## CaCuSi3 (I4mm)
r²SCAN results
Bader volume averaged over Ca sites: 13.2 Å3
Bader volume averaged over Cu sites: 15.9 Å3
Bader volume averaged over Si sites: 18.3 Å3

## C4F6 (R-3m), at 4.5 GPa
r2SCAN+D3(BJ) results
remark: doubtful
harmonic mean of the directional hole effective masses: 5.198 m0

## Sc4Rh2PtAu (R-3m)
r²SCAN results
absorptive part of the interband relative permittivity at 0.5 eV: 48
absorptive part of the interband relative permittivity at 0.75 eV: 29
absorptive part of the interband relative permittivity at 1 eV: 11
absorptive part of the interband relative permittivity at 1.25 eV: 6.1
absorptive part of the interband relative permittivity at 1.5 eV: 6.9
absorptive part of the interband relative permittivity at 2 eV: 7.1

## LiSr3RuO6(10-11) surface (R-3c), outermost layer a half-occupied layer of LiSr, subsurface O, from the bulk band edges
r²SCAN results
CBM depth below vacuum: 2.69 eV

## Ir2ZnB2 (I4/mmm)
r2SCAN + SOC results
remark: The undoped crystal's own electrons and holes change the coefficient by 10 μV/K or more up to 10²¹ per cm³ at 300 K, up to 10²¹ at 600 K and up to 10²¹ at 900 K, and the second set's often at heavier doping and lower temperature too. Those values hang on the overlap, and on giving electrons and holes the same relaxation time. r2SCAN can close a real gap. HSE06 gives these bands no gap
intrinsic thermopower at 300 K: 9 μV K⁻¹
intrinsic thermopower at 600 K: 8 μV K⁻¹
intrinsic thermopower at 900 K: 7 μV K⁻¹

## Sc3Ga5O12 (Ia-3d), point defect Va_Sc, in the growth that favours it most
r2SCAN with HSE06 band edges results
E_form at the VBM (q = +3): 2.92 eV
E_form at the VBM (q = +1): 4.61 eV
E_form at the VBM (q = -1): 6.93 eV
E_form at the VBM (q = -2): 8.30 eV
E_form at the VBM (q = -3): 10.16 eV

## Yb3P6O6N8 (P-3), at 300 K
r²SCAN results
cubic-to-harmonic force ratio in percent at classical thermal displacements: 13
Γ_4ph as a percentage of Γ_total for heat-carrying phonons: 11
percentage contribution of tunneling to thermal conductivity: 29

## BaLa2Mg2In2 (R-3m)
r²SCAN results
electric field gradient Vzz at Ba: -3.32 ×10²¹ V/m²
Ba-site field-gradient asymmetry parameter: 0.00
absolute value of the nuclear quadrupole coupling constant of barium: 18.9 MHz
highest NQR transition frequency for Ba: 9.46 MHz
electric field gradient Vzz at La: 0.21 ×10²¹ V/m²
La-site field-gradient asymmetry parameter: 0.00